Computed values

Task: estimate the MS2 result for silver zinc indium sulfide (AgZnInS3) [No. 8] (remark: doubtful: it includes the strain energy of another functional's geometry).
Answer: formation energy -0.53 eV per atom

Task: estimate the HSE06 result for hafnium titanium nitride (HfTi2N2) [No. 71] (at 2.5 GPa).
Answer: lowest ω_opt(Γ) (< 0 if imaginary) 159.3 cm^-1